Q: What does r2SCAN+U give for AgBiCuO4 [Imma, no. 74]?
A: The magnitude of the spin contribution to the copper magnetic moment in the presence of SOC is 0.67 Bohr magnetons and the spin contribution to the total magnetic moment with SOC is 1.00 μB per formula unit.